MACE-MPA-0 (machine-learned potential) predicts that Al₂NiTi in I4/mmm, No. 139 has a unit cell volume (Z = 2) of 110.2 Å³. GGA-PBEsol predicts that NbV2Au3 in P4/mmm has a unit cell volume of 93.37 Å³ and a number of formula units Z of 1. GGA-PBEsol predicts that In3Al2Sb5 in Imm2 has a unit cell volume of 645.4 Å³, a number of atoms in the cell of 20 and a volume per atom of 32.27 Å³. r²SCAN gives potassium triniobate in Cmcm, No. 63 a cell volume (48 atoms) of 726.2 Å³. HSEsol gives AuP₃Si₂ in Imm2, No. 44 a unit cell volume of 224.6 Å³ and a number of atoms in the cell of 12. PBEsol+D3(BJ) predicts that Mg2Si in Fm-3m has a unit cell volume of 248.2 Å³ and a number of formula units Z of 4. GGA-PBEsol predicts that Si4GeC2Sn in Cm has a unit cell volume of 526.0 Å³ and a number of atoms in the cell of 32. GGA-PBEsol predicts that Pb2ZnSSe2 in Imm2 has a volume of the conventional unit cell (Z = 2) of 288.0 Å³. r²SCAN+rVV10 gives Ag₂Se₄SnSr in I222, No. 23 a volume of the unit cell (Z = 2) of 423.5 Å³. GGA-PBEsol predicts that Al₂BaO₆Sn in P4/mmm, No. 123 has a unit cell volume (Z = 1) of 106.6 Å³. r²SCAN gives CoCuP₂Sr in P4/nmm, No. 129 a unit cell volume (Z = 2) of 170.2 Å³. PET-OMat-S (machine-learned potential) predicts that CoCu₂Ni₄ in C2/m, No. 12 has a unit cell volume of 154.5 Å³ and a number of atoms in the cell of 14.